{"compound": "SrNi2In5", "space_group": "Immm, No. 71", "method": "DFT (r2SCAN)", "cell volume V [Å³]": 353.4, "number of formula units Z": 2, "volume per atom [Å³]": 22.09}
{"compound": "Sc4InSnC2", "space_group": "P-6m2, No. 187", "method": "SevenNet-l3i5 (machine-learned potential)", "cell volume V (8 atoms) [Å³]": 149.1}